At the r2SCAN + SOC level, WFeB (Pnma) shows a m_orb(W) for M ∥ b of -0.008 μB, a m_orb(Fe) for M ∥ b of 0.112 μB, a m_orb(W) for M ∥ c of -0.001 μB and a m_orb(Fe) for M ∥ c of 0.090 μB.
According to r2SCAN + SOC, CaCo4Ga8 (I4/mmm) has a m_orb(Co) for M ∥ c of 0.060 μB and a μ_orb of Co (spins ∥ a) of 0.060 μB.
According to r2SCAN + SOC, LaCu3Cr4O12 (Im-3) has a μ_orb of Cr (spins ∥ a) of -0.022 μB.
According to r2SCAN + SOC, VMnNiPt (Pmmm) has a m_orb(V) for M ∥ c of -0.016 μB and a m_orb(Pt) for M ∥ c of 0.041 μB.
At the r2SCAN + SOC level, Co2InGa (P4/mmm) shows a μ_orb of Co (spins ∥ a) of 0.059 μB and a m_orb(Co) for M ∥ c of 0.055 μB.
According to r2SCAN + SOC, pyrochlore Lu2Mn2O7 has a μ_orb of Mn (spins ∥ a) of -0.017 μB.
At the r2SCAN + SOC level, Zr8Fe3Cu (C222) shows a m_orb(Cu) for M ∥ b of -0.002 μB and a m_orb(Cu) for M ∥ c of -0.003 μB.
At the r2SCAN + SOC level, CoNi2Cu2 (P-3m1) shows a m_orb(Co) for M ∥ c of 0.076 μB, a m_orb(Ni) for M ∥ c of 0.045 μB and a μ_orb of Ni (spins ∥ a) of 0.042 μB.
According to r2SCAN + SOC, CoAgZn6 (Pmm2) has a m_orb(Co) for M ∥ b of 0.082 μB and a m_orb(Co) for M ∥ c of 0.085 μB.
According to r2SCAN + SOC, Sc2ZrFe9 (R-3m) has a m_orb(Sc) for M ∥ c of -0.003 μB and a μ_orb of Sc (spins ∥ a) of -0.003 μB.
According to r2SCAN + SOC, CoRhAs (Pnma) has a μ_orb of Co (spins ∥ a) of 0.027 μB and a μ_orb of Rh (spins ∥ a) of 0.004 μB.
According to r2SCAN + SOC, CrPdPt2 (P4/mmm) has a μ_orb of Cr (spins ∥ a) of 0.096 μB.